Computed values

DFT (PBEsol) gives YIn2AlN4 (C2/m, monoclinic) a unit-cell volume (16 atoms) of 192.6 Å³.
hybrid DFT (HSE06) predicts that CrWPt2 (C2/m, monoclinic) (remark: doubtful) has a unit cell volume (Z = 2) of 120.3 Å³ and a volume per atom of 15.04 Å³.
r2SCAN+rVV10 predicts that C7H3AsF8N4S3 (P-1, triclinic) has a unit cell volume (Z = 2) of 658.8 Å³.
MACE-MPA-0 (machine-learned potential) gives CoCuSi2 (Pmc21, orthorhombic) a conventional cell volume (Z = 2) of 98.42 Å³.
DFT (r2SCAN) predicts that Al3BC3 (P63/mmc, hexagonal) has a unit-cell volume (14 atoms) of 159.0 Å³ and a volume per atom of 11.36 Å³.
DFT (r2SCAN) predicts that hexagonal close-packed Ru has a cell volume V of 27.09 Å³ and a number of atoms in the cell of 2.
PET-OMat-S (machine-learned potential) gives D03 TaW3 a unit-cell volume (Z = 4) of 265.3 Å³.
r2SCAN+U gives SrCrF6 (Fm-3m, cubic) a cell volume V (Z = 4) of 607.0 Å³ and a volume per atom of 18.97 Å³.
r2SCAN+rVV10 gives NiCuAuSe (Cmmm, orthorhombic) a conventional cell volume (Z = 4) of 254.4 Å³ and a volume per atom of 15.90 Å³.
DFT (r2SCAN) gives PbCu2SiTe4 (I222) a unit-cell volume of 459.0 Å³ and a number of formula units Z of 2.
DFT (r2SCAN) gives Ba2SrBr6 (P-62m) a unit-cell volume of 294.0 Å³ and a number of atoms in the cell of 9.
hybrid DFT (HSE06) predicts that Zn2CdHgSe4 (I-42m, tetragonal) has a cell volume V of 417.2 Å³, a number of formula units Z of 2 and a volume per atom of 26.08 Å³.
PET-MAD-S 1.6 (machine-learned potential) gives W2Mo (P-3m1) a volume of the unit cell (3 atoms) of 47.59 Å³.
r2SCAN+rVV10 predicts that Lu3SbO6 (R3) has a cell volume (hexagonal axes, 30 atoms) of 413.7 Å³ and a volume per atom of 13.79 Å³.
DFT (r2SCAN) gives La3Ag4In2 (C2/m, monoclinic) a volume of the conventional unit cell (Z = 2) of 464.2 Å³.
DFT (PBE) gives GaAl2NSb2 (Imm2, orthorhombic) a volume of the conventional unit cell (Z = 2) of 268.0 Å³.
r2SCAN+rVV10 gives PbIn4Te7 (Pmn21) a unit cell volume of 901.0 Å³, a number of formula units Z of 2 and a volume per atom of 37.54 Å³.
MACE-MPA-0 (machine-learned potential) predicts that MgCu2-type DyAl2 (remark: not the ground state) has a unit cell volume (24 atoms) of 488.6 Å³.
DFT (r2SCAN) predicts that Ga3AlP2As2 (R3m, rhombohedral) has a cell volume (hexagonal axes) of 516.6 Å³ and a number of formula units Z of 3.
DFT (r2SCAN) gives Ni16GaSi31 (R3m, rhombohedral) a cell volume V (hexagonal axes, 144 atoms) of 1894 Å³.
DFT (r2SCAN) gives Na4OsH6 (R-3c) a volume of the unit cell (hexagonal axes) of 812.5 Å³ and a number of formula units Z of 6.
r2SCAN+U predicts that MnRuO4 (I41md) has a unit cell volume (Z = 4) of 239.3 Å³.
DFT (r2SCAN) gives cubic SrTiO3 a unit-cell volume of 59.60 Å³ and a number of formula units Z of 1.
DFT (PBE) gives ZrTi2GeO8 (P-1) a unit-cell volume (12 atoms) of 132.6 Å³ and a volume per atom of 11.05 Å³.
DFT (r2SCAN) predicts that EuTaN2 (Fd-3m, cubic) has a unit cell volume of 814.7 Å³ and a number of formula units Z of 16.
DFT (PBEsol) gives hexagonal BaZrSe3 a cell volume V of 279.9 Å³ and a number of atoms in the cell of 10.
DFT (PBEsol) gives Zr5Bi4 (P63/mcm, hexagonal) a cell volume (Z = 2) of 417.0 Å³ and a volume per atom of 23.17 Å³.
r2SCAN+D3(BJ) predicts that Ba2SrSiO5 (I4/mcm, tetragonal) has a volume of the conventional unit cell of 571.1 Å³ and a number of formula units Z of 4.
r2SCAN+rVV10 gives C10H10ClNO4 (P21/m, monoclinic) a unit cell volume of 495.6 Å³ and a number of atoms in the cell of 52.
LAK gives SnGeSi5C (I-4, tetragonal) a cell volume V (Z = 2) of 306.8 Å³.
DFT (r2SCAN) predicts that B19 AuCd (Pmma, orthorhombic) has a unit cell volume (4 atoms) of 75.24 Å³.
r2SCAN+rVV10 gives KHf4S8 (R-3m, rhombohedral) a unit-cell volume (hexagonal axes, Z = 3) of 1035 Å³.